DFT results

1. Pt3NiTe8 in R-3m, on the lattice of Pt3NiSe8: LDA calculated electronic band gap 0.00 eV
2. Fe2Pt3Ag in P4/mmm: r2SCAN calculated electronic band gap 0.00 eV
3. C7H9CoNO7 in P-1: r²SCAN+U+rVV10 calculated electronic band gap 2.97 eV
4. Ag4TeO5 in I4/m: SCAN (remark: doubtful: the gap is so narrow that the bands may be crossed or inverted) calculated electronic band gap 0.06 eV
5. TlCuFeF6 in C2: HSE06 calculated electronic band gap 3.82 eV
6. C14H26CdN2O14S2 in P-1: r²SCAN+rVV10 calculated electronic band gap 2.70 eV
7. TiAg4Al in Cmmm: optB86b-vdW calculated electronic band gap 0.00 eV
8. Cs2PdHgCl6 in I4/mmm, (100) surface, 7.4 Å film: HSE03 calculated electronic band gap 3.04 eV
9. BiMn2O6 in P-31m: HSE06 calculated electronic band gap 1.34 eV
10. RbSrAs in P4/nmm: HSE06 calculated electronic band gap 1.54 eV
11. KTe2 in Imm2: r²SCAN+rVV10 calculated electronic band gap 0.00 eV
12. Sb3P5O14 in P-1: HSE06 calculated electronic band gap 3.76 eV